PtMg in P213 by EAM (force field) => unit cell volume 143.8 Å³, number of atoms in the cell 8
Pd4Cu5 in I4/mmm by EAM (force field) => cell volume V 239.8 Å³, number of atoms in the cell 18
SnBe2Ag2S5 in P1 by r2SCAN+rVV10 => unit-cell volume (Z = 2) 387.6 Å³, volume per atom 19.38 Å³
ZnCd2Te3 in I-4m2 by PW91 => cell volume 410.4 Å³, number of atoms in the cell 12
TiGe in P213 by LDA => unit cell volume 123.7 Å³, number of formula units Z 4
Ga2Ir in Fm-3m by r2SCAN => volume of the unit cell (12 atoms) 203.0 Å³, volume per atom 16.92 Å³
TiMgS3 in P4mm by rev-vdW-DF2 => conventional cell volume 122.3 Å³, number of formula units Z 1, volume per atom 24.46 Å³
PtRb2ClF3 in Amm2 by r2SCAN => unit cell volume (Z = 2) 314.6 Å³, volume per atom 22.47 Å³
MoTa3 in Immm by EAM (force field) => volume of the unit cell (Z = 2) 138.9 Å³
BiSbSe3 in Pmn21 by rVV10 => unit-cell volume 586.0 Å³, number of atoms in the cell 20, volume per atom 29.30 Å³
HgPd3 in I4/mmm by r2SCAN => unit cell volume 128.9 Å³, number of formula units Z 2
VWCu2 in P21/m by r2SCAN => cell volume V 1048 Å³, number of formula units Z 20, volume per atom 13.10 Å³
Tl4CsF5 in I4 by r2SCAN+rVV10 => cell volume V 445.0 Å³, number of atoms in the cell 20
In2Te2S in Cm by PET-OMAD-S (machine-learned potential) => unit-cell volume (10 atoms) 315.7 Å³
olivine-type Mg2GeSe4 by r2SCAN+rVV10 => volume of the unit cell 662.5 Å³, number of atoms in the cell 28, volume per atom 23.66 Å³
KSiBO4 in R3 by r2SCAN => conventional cell volume (hexagonal axes) 255.4 Å³, number of formula units Z 3